Task: estimate the PET-OMat-S (machine-learned potential) result for aluminum phosphate (P2$_{1}$, monoclinic) (-2.4% biaxial strain in the (001) plane).
Answer: ΔE vs. the undeformed cell 1.993 meV atom⁻¹ and ⟨σ$_{∥}$⟩ (tension positive) -0.836 GPa

Q: What does SevenNet-l3i5 (machine-learned potential) give for Cr6PdPtN2 (Fm-3m) (+2.25% shear strain between [001] and [110])?
A: The ΔE vs. the undeformed cell is 0.997 meV atom⁻¹ and the τ$_{shear}$ is 1.248 GPa.

Q: What does DFT-r2SCAN give for Ge$_{2}$N$_{2}$O (Cmc2$_{1}$, orthorhombic) (+1.5% uniaxial strain along [100], other dimensions held)?
A: The ΔE vs. the undeformed cell is 1.441 meV atom⁻¹ and the uniaxial stress (tension positive) is 2.712 GPa.

Task: estimate the GFN1-xTB (tight binding) result for Pb4SnSe2Te3 (R-3m) (+2.25% biaxial strain in the (0001) plane, other dimensions held).
Answer: ΔE vs. the undeformed cell 17.63 meV atom⁻¹ and ⟨σ$_{∥}$⟩ (tension positive) 4.371 GPa

Task: estimate the vdW-DF-C09 result for Ag$_{2}$CdGeSeTe$_{3}$ (Cm, monoclinic) (-1% uniaxial strain along [100]).
Answer: ΔE vs. the undeformed cell 0.250 meV atom⁻¹ and uniaxial stress (tension positive) -0.281 GPa

Q: What does MACE-MPA-0 (machine-learned potential) give for W (Pm-3n) (+2.4% biaxial strain in the (110) plane)?
A: The ΔE vs. the undeformed cell is 19.00 meV atom⁻¹ and the ⟨σ$_{∥}$⟩ (tension positive) is 7.809 GPa.

Task: estimate the DFT-PBEsol result for scheelite-type calcium molybdate (I4$_{1}$/a, tetragonal) (-1% biaxial strain in the (001) plane).
Answer: ΔE vs. the undeformed cell 1.413 meV atom⁻¹ and ⟨σ$_{∥}$⟩ (tension positive) -1.811 GPa

Q: What does DFT-PBEsol give for ordered HgSe$_{0.5}$Te$_{0.5}$ (P3m1, trigonal) (+0.75% uniaxial strain along [1-100])?
A: The ΔE vs. the undeformed cell is 0.158 meV atom⁻¹ and the uniaxial stress (tension positive) is 0.239 GPa.

Q: What does DFT-PBEsol give for GaAl$_{3}$As$_{3}$Sb (Cm, monoclinic) (-0.5% biaxial strain in the (100) plane)?
A: The ΔE vs. the undeformed cell is 0.561 meV atom⁻¹ and the ⟨σ$_{∥}$⟩ (tension positive) is -0.748 GPa.

Q: What does DFT-PBEsol give for Hf3PbO8 (Immm) (-3% biaxial strain in the (001) plane, other dimensions held)?
A: The ΔE vs. the undeformed cell is 42.45 meV atom⁻¹ and the ⟨σ$_{∥}$⟩ (tension positive) is -19.01 GPa.

Task: estimate the PET-OMat-S (machine-learned potential) result for Sc$_{2}$GeO$_{5}$ (C2/c, monoclinic) (+2% uniaxial strain along [010]).
Answer: ΔE vs. the undeformed cell 2.768 meV atom⁻¹ and uniaxial stress (tension positive) 3.399 GPa

Q: What does DFT (LDA) give for palladium diselenide (P2$_{1}$/c, monoclinic) (+2% biaxial strain in the (001) plane)?
A: The ΔE vs. the undeformed cell is 6.658 meV atom⁻¹ and the ⟨σ$_{∥}$⟩ (tension positive) is 1.322 GPa.